DFT (r2SCAN) predicts that ThIrIn intermetallic in P-62m has a cell volume of 204.4 Å³ and a number of atoms in the cell of 9.
PBE+D3 gives CuPt-ordered GaAlAs2 a unit-cell volume (hexagonal axes) of 279.8 Å³, a number of formula units Z of 3 and a volume per atom of 23.31 Å³.
r2SCAN+rVV10 gives Ba3SbBO3 in P6_3/mmc a unit-cell volume of 390.7 Å³, a number of atoms in the cell of 16 and a volume per atom of 24.42 Å³.
MACE-MPA-0 (machine-learned potential) predicts that InGaBi2 intermetallic in Fdd2 has a unit-cell volume of 1140 Å³ and a number of atoms in the cell of 32.
r2SCAN+D3(BJ) predicts that LaH2Br in R-3m has a cell volume (hexagonal axes, 24 atoms) of 446.5 Å³.
DFT (r2SCAN) predicts that Sc2Fe2Si2C in C2/m has a unit-cell volume of 190.1 Å³ and a number of atoms in the cell of 14.
PET-OMat-S (machine-learned potential) predicts that Ba2NiSi3 (barium nickel silicide) in P-62m has a unit cell volume of 445.1 Å³, a number of atoms in the cell of 18 and a volume per atom of 24.73 Å³.
DFT-PBEsol predicts that Th3B2C3 in P2/m has a unit-cell volume of 123.5 Å³, a number of formula units Z of 1 and a volume per atom of 15.44 Å³.
hybrid DFT (HSE06) gives LiNb3O8 (lithium triniobate) in C2/c a volume of the unit cell (Z = 4) of 549.6 Å³ and a volume per atom of 11.45 Å³.
DFT-PBEsol gives GaAlP2 (gallium aluminum phosphide) in P-4m2 a conventional cell volume of 81.16 Å³ and a number of atoms in the cell of 4.
DFT-PBE gives La2Co9Al16 intermetallic in Immm a unit-cell volume (54 atoms) of 802.4 Å³.
DFT (r2SCAN) gives ScMg14Zn intermetallic in P4/mmm a unit cell volume of 351.2 Å³ and a number of atoms in the cell of 16.